TiRh3B (No. 221) / DFT (LDA) / calculated band gap: 0.00 eV
CaMgAgGa (No. 216) / DFT-HSE06 / calculated band gap: 0.00 eV
Ag3Zn2Ga2 (C2/m) / DFT-r2SCAN / calculated band gap: 0.00 eV
VCoGe (No. 194) / WC / calculated band gap: 0.00 eV
C24H28N4O14 (No. 1) / DFT-HSE06 / calculated band gap: 2.62 eV
Ca6Sb2PS (No. 14) / DFT-HSE06 / calculated band gap: 0.00 eV
GdSiBO5 (No. 14) / DFT-r2SCAN / calculated band gap: 4.76 eV
CsGd2CuTe4 (C2/m) / DFT-HSE06 / calculated band gap: 0.99 eV